compound  space group  functional  bulk modulus B [GPa]
strontium selenogallate  Cccm  r²SCAN+rVV10  36
ScSnSbTe4  R3m  rVV10  37
K1 O12 P4 Pr1  C2/c  r2SCAN meta-GGA  30
MgMoNi₂C (magnesium molybdenum nickel carbide)  P4/mmm  r2SCAN meta-GGA  188
PdPt₂Sb₂ (palladium platinum antimonide)  R3̄m  PET-OMat-S (machine-learned potential)  115
Zr₃Rh₂Cu intermetallic  Cmmm  r2SCAN meta-GGA  158
Pt₇Al intermetallic  Fm3̄m  HSE06 hybrid DFT  260
MnFe₆Co₄Al intermetallic  Pmma  r2SCAN meta-GGA  175
YNi₅Ge₃ (yttrium nickel germanide)  Pnma  r2SCAN meta-GGA  160
C1 Hf4 O1  P2₁/c  r²SCAN+rVV10  185
SrCu₂Ge (strontium copper germanide)  R3̄m  MACE-MPA-0 (machine-learned potential)  45
Mg₃PdCu₂ intermetallic  P3̄m1  r2SCAN meta-GGA  85
ZnCo(PO4)(OH)  P-1  r²SCAN+U  59
BaGaO₃ (barium gallium oxide)  Cmcm  r2SCAN meta-GGA  110
Mg₂NiGa₈ intermetallic  P4/mmm  r2SCAN meta-GGA  70
Na2Cu(C5O5)2·6H2O  P-1  r²SCAN+rVV10  31
As1 Bi1 Te3  Cm  PET-OMat-S+D3(BJ) (machine-learned potential)  32
La₂CuGa intermetallic  Pmmn  r2SCAN meta-GGA  43
C14 Laves phase KAu2  P63/mmc  r2SCAN meta-GGA  62
ZnSc₂VO₆ (zinc scandium vanadium oxide)  P1  r²SCAN+U  153
CaIn₁₀O₁₆ (calcium indium oxide)  R3m  r2SCAN meta-GGA  134
PdSeO3  P21/m  r²SCAN+rVV10  30
HfZrRuCo  F-43m  GGA-PBEsol  180
Po1 S1 Sr2  P4/mmm  GGA-PBEsol  39
alpha-GaPO4  P3121  r2SCAN meta-GGA  42
YRuZn intermetallic  P6̄m2  PET-OMAD-S (machine-learned potential)  104
HfTi₂MoN₄ (hafnium titanium molybdenum nitride)  P3m1  MACE-MPA-0 (machine-learned potential)  270
AuOCl  R-3  r2SCAN meta-GGA  54
MnCr₂SnO₆ (manganese chromium tin oxide)  R3  r²SCAN+U  198
C₉H₁₀O₄  P1̄  r²SCAN+rVV10  16
Ca2 Li3 O6 Sb1  C2/m  r2SCAN meta-GGA  81
Sr₂MgNi₄Ge₃ (strontium magnesium nickel germanide)  P4̄m2  r2SCAN meta-GGA  88